Computed values

crystal, symmetry, case, theory, remark, result
P63/mmc Ti2AlN(0001) on C2/m GaTe(20-1), -, -, r²SCAN+rVV10 with HSE06 band edges, this method failed a lab check: a barrier's change between two metals on one substrate, φBn 1.14 eV; φBp 0.51 eV
Al0.6875Ga0.3125As/In0.1875Al0.8125As0.1875P0.8125 on GaAs(001), -, -, HSE06+SOC, -, valence band offset (first layer relative to the second layer) 0.418 eV; theoretical bandgap of the first layer 1.954 eV; theoretical bandgap of the second layer 1.992 eV
D022 TaPd3, I4/mmm, "Zn substituting for Pd (site 1 of 2), 1 in 27", r²SCAN+SOC, doubtful: it includes the strain energy of another functional's geometry, substitutional energy 0.34 eV
Rb4I3BrF4, Amm2, -, hybrid DFT (HSE06), -, mass per unit volume 3.976 g cm⁻³; mean distance to the closest neighbouring atom 2.632 Å; a-axis lattice constant 5.922 Å; cell length b 5.912 Å; unit-cell edge length c 20.96 Å; mean Br–neighbor distance (2 nearest neighbors) 2.738 Å
rhombohedral PaNpO₄, #166, -, r²SCAN+U, -, energy above the hull (EAH) 0.0 meV atom⁻¹; mass per unit volume 10.65 g cm⁻³
tetragonal Nb₃Ge₂, #127, -, DFT (r2SCAN), -, worst-axis resistivity scaling figure of merit ρ0 × λ 24.5 ×10⁻¹⁶ Ω m²
monoclinic BaLaCoTaO₆, #8, -, hybrid DFT (HSE06), -, theoretical bandgap energy 4.01 eV
monoclinic Rb₂KIrF₆, #12, -, DFT (r2SCAN), -, EFG Vzz (Rb) -1.34 ×10²¹ V/m²; Rb-site field-gradient asymmetry parameter 0.94; absolute value of the nuclear quadrupole coupling constant of rubidium 4.32 MHz; highest-frequency Rb NQR line 2.46 MHz; EFG Vzz (K) -0.82 ×10²¹ V/m²; K-site field-gradient asymmetry parameter 0.65
tetragonal Ti₂MnPt, #123, -, DFT (r2SCAN), -, DOS(EF) (with SOC) 0.88 per eV per atom; cohesive energy with SOC 4.98 eV atom⁻¹
monoclinic Sr₅MgSeS₅, #8, -, HISS, -, theoretical bandgap energy 3.83 eV
NaAl(SO4)2, C2/m, -, DFT (r2SCAN), -, bulk modulus 51 GPa
orthorhombic TlBeF₃, #62, -, DFT (r2SCAN), -, energy above the hull (EAH) 0.0 meV atom⁻¹; cohesive energy 4.62 eV atom⁻¹; mass per unit volume 5.80 g cm⁻³; formation energy per atom including spin-orbit coupling -2.872 eV atom⁻¹
monoclinic La₆Ge₂SbTe₃, #12, -, r²SCAN+rVV10, -, stiffness coefficient c11 132 GPa; stiffness coefficient c12 18.5 GPa; stiffness coefficient c13 23.9 GPa; stiffness coefficient c22 103 GPa; stiffness coefficient c23 55.3 GPa; stiffness coefficient c33 95.6 GPa
monoclinic SrLaBi₂S₆, #14, -, r²SCAN+rVV10 shifted to the HSE06 gap, -, theoretical E_onset − Eg 0.59 eV; lowest photon energy with direct absorption coefficient α_dir ≥ 10 μm⁻¹ 2.76 eV; absorption coefficient at 589 nm from direct transitions 2.9 per μm; theoretical maximum power conversion efficiency of a 0.5 μm thick solar cell from direct absorption 14.8 %
Ga₀.₃₂Sn₀.₃Zn₀.₂₁Zr₀.₁₇O₁.₆₃ glass, -, -, r²SCAN+rVV10, a learned potential made the glass; this method failed its lab check; its conductivities tend to be low, 600 K thermal conductivity by the Allen-Feldman (AF) method 0.993 W/m-K
monoclinic Cu₃Au₇, #12, -, DFT (r2SCAN), -, bare plasma frequency ωpl 7.37 eV; RMS Fermi velocity 10.9 ×10⁵ m/s; ρλ 10.4 ×10⁻¹⁶ Ω m²; minimum unscreened plasma frequency 6.56 eV; highest plasma frequency ωp in any direction 7.88 eV; resistivity–mean free path product along the best axis 9.48 ×10⁻¹⁶ Ω m²